First-principles data

ZnCu$_2$Ni(221) (P4/mmm), spin polarization neglected | r²SCAN | surface energy γ 1.85 J m⁻²
CeAg2Ge2 (I4/mmm), (101) surface, ending in half a plane of Ce over Ag | r²SCAN | surface energy γ 1.15 J m⁻²
SnGeO$_4$(001) (C2/m), 14.8 Å thick | DFT-LDA (remark: doubtful: it includes the strain energy of another functional's geometry) | surface energy γ 0.74 J m⁻²
Bi$_5$Th$_4$Ca(010) (Immm) | r²SCAN | surface energy γ 0.59 J m⁻²
C15H16AgN3O3S (P-1), (010) surface, ending in H (out of 3 H) over H, half a plane of C, C, 2 H, H, C, 2 H (out of 3 H) and C | r2SCAN+rVV10 | surface energy γ 0.11 J m⁻²
TaTiO$_4$(010) (P2$_1$/c), 9.4 Å thick | HSE12s (remark: doubtful: it includes the strain energy of another functional's geometry) | surface energy γ 1.23 J m⁻²
TiHf$_2$N$_3$(01$\bar{1}$1) (P$\bar{3}$m1) | r²SCAN | surface energy γ 1.93 J m⁻²
In$_3$ZnPd$_2$Rh$_2$(211) (Pn$\bar{3}$m) | r2SCAN+rVV10 | surface energy γ 1.51 J m⁻²
ScCu2Si2 (I4/mmm), (102) surface | r²SCAN | surface energy γ 1.56 J m⁻²
SnZnCuAgTe$_4$(114) (I$\bar{4}$) | r2SCAN+rVV10 | surface energy γ 0.51 J m⁻²
Sc3Hf2B4N3 (P63mc), (10-14) surface | r²SCAN | surface energy γ 2.91 J m⁻²
V6Ga2C (I4/mmm), (101) surface, ending in V over V2Ga | r²SCAN | surface energy γ 2.49 J m⁻²
WSc$_2$B$_6$(20$\bar{2}$5) (R$\bar{3}$m) | r²SCAN | surface energy γ 3.22 J m⁻²
Cu2SnSe2S (Cmc21), (310) surface | r²SCAN | surface energy γ 0.32 J m⁻²
AgLa$_3$Mg$_2$(101) (P4/mmm), 11.0 Å thick | r2SCAN+SOC (remark: doubtful: it includes the strain energy of another functional's geometry) | surface energy γ 0.93 J m⁻²
Ta$_3$NaO$_8$(130) (Ibam) | r²SCAN | surface energy γ 1.20 J m⁻²
Sn$_2$CuSb$_3$(001) (Cc) | r²SCAN | surface energy γ 0.53 J m⁻²
YSc2Al6 (P6/mmm), (10-10) surface, 20.1 Å film | HSE12s (remark: doubtful: it includes the strain energy of another functional's geometry) | surface energy γ 1.30 J m⁻²
Al$_5$Pt$_3$Ge(10$\bar{1}$2) (P3m1) | r²SCAN | surface energy γ 1.31 J m⁻²
Pd$_7$Co(114) (I4/mmm), top layer Pd7Co, then Pd7Co | r²SCAN | surface energy γ 1.56 J m⁻²
PuAs (Fm-3m), (110) surface, 12.2 Å film | PET-OMat-S (machine-learned potential) | surface energy γ 1.25 J m⁻²
Ru$_3$Sr$_2$O$_8$(110) (C2/m) | r²SCAN | surface energy γ 1.01 J m⁻²
Al$_2$CuCo$_3$(11$\bar{2}$0) (P3m1), 3.9 Å thick | EAM (force field) | surface energy γ 1.77 J m⁻²
Li$_5$BO$_4$(101) (Pbca) | r²SCAN | surface energy γ 0.82 J m⁻²